Simulation summary

Ca3Pd in Cmcm / r2SCAN / states at the Fermi level per eV per atom of its element (Ca 3d) 0.40 / states at the Fermi level per eV per atom of its element (Pd 4d) 0.062
Rb₃Np₂ZrSe₆ in C2/m / r²SCAN+rVV10 / states at the Fermi level per eV per atom of its element (Np 6d) 0.23 / states at the Fermi level per eV per atom of its element (Np 5f) 0.22 / states at the Fermi level per eV per atom of its element (Zr 4d) 1.62 / states at the Fermi level per eV per atom of its element (Se 4p) 0.049
L10 MnIr / r2SCAN / states at the Fermi level per eV per atom of its element (Mn 3d) 0.26 / states at the Fermi level per eV per atom of its element (Ir 5d) 0.57
Fe₂Rh₅Ir in I4/mmm / r2SCAN / states at the Fermi level per eV per atom of its element (Fe 3d) 0.56 / states at the Fermi level per eV per atom of its element (Rh 4d) 0.82 / states at the Fermi level per eV per atom of its element (Ir 5d) 0.93